C8H16Cl2CuHg2N8 [P-1] / r2SCAN+rVV10 / field gradient Vzz (Cu): -3.67 ×10²¹ V/m² / field gradient's asymmetry (Cu): 0.41 / quadrupole coupling size (Cu): 19.5 MHz / highest NQR line (Cu): 10.0 MHz / field gradient Vzz (Cl): -5.45 ×10²¹ V/m² / field gradient's asymmetry (Cl): 0.50
YPt4Au [F-43m, no. 216] / DFT-r2SCAN / wavelength (dip in reflectance): 640 nm / reflectance (dip in reflectance): 49 %